DFT results

* Ba2SrY2Cu2PtO10 (No. 12): Boltzmann equation in r2SCAN+U (remark: without scattering by spins) ratio of the best direction's lattice thermal conductivity to the worst's at 300 K by the Boltzmann equation in r2SCAN+U 1.53, lattice thermal conductivity in its worst direction at 300 K by the Boltzmann equation in r2SCAN+U 2.93 W/(m K), mean lattice thermal conductivity in r2SCAN+U at 300 K 3.87 W/(m K)
* KBr2F (No. 123): r2SCAN+rVV10 electrons per atom (filled shells, K 3p) 6.0, band centre from the valence band top (filled shells, K 3p) -12.28 eV, electrons per atom (filled shells, Br 4p) 4.9, band centre from the valence band top (filled shells, Br 4p) -2.32 eV, electrons per atom (filled shells, F 2p) 5.7, band centre from the valence band top (filled shells, F 2p) -2.95 eV
* Bi2FeAlO6 (No. 7): r2SCAN+U formation energy -1.93 eV per atom
* SbAs3O6 (P213): HSE06 formation energy -1.16 eV per atom
* Pd9Al2Bi (No. 123): r2SCAN states at the Fermi level per eV per atom of its element (Pd 4d) 0.64, states at the Fermi level per eV per atom of its element (Al 3p) 0.16, states at the Fermi level per eV per atom of its element (Bi 6s) 0.020, states at the Fermi level per eV per atom of its element (Bi 6p) 0.27
* K2NiBr5 (No. 107): PBEsol magnetic moment 0.12 μB per atom
* Sc2TiPd3 (No. 65): r2SCAN states at the Fermi level per eV per atom of its element (Sc 3d) 0.67, states at the Fermi level per eV per atom of its element (Ti 3d) 1.24, states at the Fermi level per eV per atom of its element (Pd 4d) 0.19
* AuAg2SiSe4 (No. 121), (1 0 0)-oriented surface, 8.7 Å film: r2SCAN density of states within about 0.2 eV of the Fermi level 0.367 states/eV per atom
* BaZnO2 (P3121): r2SCAN highest polar longitudinal frequency 630 cm-1
* SrCaSi (No. 62), Ca/Sr site exchange, charge: 0: r2SCAN energy to exchange two nearby atoms 0.39 eV
* UZrC2 (No. 166), O_{i} center: r2SCAN volume that one added O atom takes up 7.7 Å³, change of the cell's net moment with one O atom added 0.50 μB
* BaLaAgO3 (P21/m): r2SCAN electron effective mass 1.20 electron masses
* Bi12SnO20 (No. 197), (1 1 0)-oriented surface, terminated by half a layer of Bi over 3 O, from the bulk band edges: HSE06 surface ionization energy 6.15 eV
* Cu2Al2TeSe3 (No. 5): r2SCAN (remark: without LO-TO splitting) highest zone-center phonon 359 cm⁻¹
* bilayer with BiTeBr on top of MoSi2N4: HSE06 with r2SCAN's spin-orbit shift theoretical lower sheet's gap 2.40 eV, theoretical upper sheet's gap 1.41 eV
* alpha-BaZn2As2 (Pnma): r2SCAN+D3 theoretical least direct gap 0.50 eV
* BaHo2Te4 (No. 62): r2SCAN+rVV10 mean Bader basin volume (Ba) 28.4 Å³, mean Bader basin volume (Ho) 17.4 Å³, mean Bader basin volume (Te) 45.1 Å³
* Ga3AlPAs3 (No. 25): PBEsol volume 22.1 Å³ per atom
* SrTiV2O8 (No. 164): r2SCAN bulk modulus 83 GPa
* Ba4Mn2O7 (Cmce), at 600 K: r2SCAN+U lattice thermal conductivity within one 100 nm grain (a) 1.7 W/(m K), lattice thermal conductivity within one 100 nm grain (b) 2.1 W/(m K), lattice thermal conductivity within one 100 nm grain (c) 2.1 W/(m K)
* La2Cu7Al3 (No. 10): r2SCAN plasma frequency 4.36 eV, rms Fermi velocity 5.24 ×10⁵ m/s, resistivity times mean free path 14.3 ×10⁻¹⁶ Ω m², lowest plasma frequency 3.86 eV, highest plasma frequency 4.64 eV, resistivity times mean free path along best axis 13.0 ×10⁻¹⁶ Ω m²
* ZrO2 (No. 137), holes in the valence band: r2SCAN+SOC Seebeck coefficient at 300 K (doping 1e+18 per cm³) 765 μV/K, Seebeck coefficient at 300 K (doping 1e+19 per cm³) 567 μV/K, Seebeck coefficient at 300 K (doping 1e+20 per cm³) 370 μV/K, Seebeck coefficient at 300 K (doping 1e+21 per cm³) 184 μV/K
* Zr2TiIr3 (No. 74): r2SCAN resistivity times mean free path along worst axis 23.6 ×10⁻¹⁶ Ω m²
* HfTiGe (No. 46): HSE06 density of states within about 0.4 eV of the Fermi level 0.367 states/eV per atom, highest zone-centre vibration of the computed cell 296.1 cm⁻¹, energy of mixing from Hf2Ge and Ti2Ge in the I4/mcm structure 32.52 meV/atom
* Sr3EuRhO6 (R-3c): r2SCAN magnetic moment 0.00 μB per atom
* TiNi on Si(110): r2SCAN interface energy -0.29 J/m²
* Hf3GeC (No. 63): r2SCAN interband ε2 (3 eV) 14, interband ε2 (5 eV) 9.4
* Ca2Sn3O8 (No. 12): GW (G0W0@r2SCAN) theoretical least direct gap 5.28 eV, quasiparticle weight at valence top 0.77, quasiparticle weight at conduction bottom 0.84, theoretical band gap with spin-orbit coupling 4.98 eV, theoretical least direct gap with spin-orbit coupling 5.28 eV
* Ca2MgBi2 (No. 14): r2SCAN+rVV10 field gradient Vzz (Mg) 1.05 ×10²¹ V/m², field gradient's asymmetry (Mg) 0.53, quadrupole coupling size (Mg) 5.03 MHz, highest NQR line (Mg) 1.44 MHz
* GeTe (No. 166): r2SCAN+rVV10 exfoliation energy 30.5 meV/Å², exfoliation energy without the dispersion term 16.9 meV/Å²
* K2LaO6I (No. 225), V_{I}[0] center, 40-atom cell, from the pure elements: r2SCAN (remark: doubtful) formation energy 13.31 eV
* B2 YbIn: r2SCAN electrons per atom (filled shells, In 5p) 2.0, band centre from the Fermi level (filled shells, In 5p) -1.91 eV